Computed values

Compound; Functional; Cell volume V (Z = 4) [Å³]
NaCl-type sodium iodide; MACE-MPA-0 (machine-learned potential); 279.0